First-principles data

Q: What does r2SCAN meta-GGA give for Ba3B10O17Br2 (space group C2/c, no. 15)?
A: The electron occupation of the 4p subshell per bromine atom is 5.7 and the centre of gravity of the occupied Br 4p states with respect to the top of the valence band is -0.55 eV.

Q: What does r2SCAN+rVV10 give for La4As3F (space group Cmmm, no. 65)?
A: The electron occupation of the 5d subshell per lanthanum atom is 2.0, the La 5d-band center vs. EF (occupied states) is -2.69 eV, the electron occupation of the 4f subshell per lanthanum atom is 0.2, the La 4f-band center vs. EF (occupied states) is -2.03 eV, the electron occupation of the 4s subshell per arsenic atom is 1.4 and the As 4s-band center vs. EF (occupied states) is -10.51 eV.